Calculated properties

Ga₃Pt₄Ba₂Si in P4̄m2, No. 115 by DFT-r2SCAN → ρ × λ (worst axis) 56.5 ×10⁻¹⁶ Ω m²
Pd₃MgLa₂As₄ in P4̄m2, No. 115 by DFT-r2SCAN → ρ × λ (worst axis) 47.8 ×10⁻¹⁶ Ω m²
Sc2PtS in Cmcm by DFT-r2SCAN → ρ × λ (worst axis) 58.4 ×10⁻¹⁶ Ω m²
Au₂Cu₈Ge in C2/m, No. 12 by DFT-r2SCAN → ρ × λ (worst axis) 15.1 ×10⁻¹⁶ Ω m²
PtMo₂ in C2/m, No. 12 by DFT-r2SCAN → ρ × λ (worst axis) 16.4 ×10⁻¹⁶ Ω m²
Cu3Te4 in C2/m by r²SCAN+rVV10 → ρ × λ (worst axis) 39.9 ×10⁻¹⁶ Ω m²
Au₃Pd₃Y₂ in R32, No. 155 by DFT-r2SCAN → ρ × λ (worst axis) 16.0 ×10⁻¹⁶ Ω m²
Au₂Ca₂Sr in Cmc2₁, No. 36 by DFT-r2SCAN → ρ × λ (worst axis) 33.7 ×10⁻¹⁶ Ω m²
AuMg₄Ge in P4/mmm, No. 123 by DFT-r2SCAN → ρ × λ (worst axis) 16.1 ×10⁻¹⁶ Ω m²
AlCu₂AgSe₄ in I4̄2m, No. 121 by DFT-r2SCAN → ρ × λ (worst axis) 21.6 ×10⁻¹⁶ Ω m²
CaBe2Ge2-type Ir₂GdSi₂ by DFT-r2SCAN → ρ × λ (worst axis) 43.3 ×10⁻¹⁶ Ω m²
Pt₂Ti₂Sr in I4/mmm, No. 139 by DFT-r2SCAN → ρ × λ (worst axis) 23.3 ×10⁻¹⁶ Ω m²
Au₄La₂Ca₃ in P2₁/c, No. 14 by DFT-r2SCAN → ρ × λ (worst axis) 36.3 ×10⁻¹⁶ Ω m²
Cu₂IrCa₂ in C2/c, No. 15 by DFT-r2SCAN → ρ × λ (worst axis) 28.5 ×10⁻¹⁶ Ω m²
Al₃PtU₂ in P6₃/mmc, No. 194 by DFT-r2SCAN → ρ × λ (worst axis) 29.4 ×10⁻¹⁶ Ω m², transport spin polarisation -38 %
MgPt in P4/mmm by DFT-r2SCAN → ρ × λ (worst axis) 13.6 ×10⁻¹⁶ Ω m²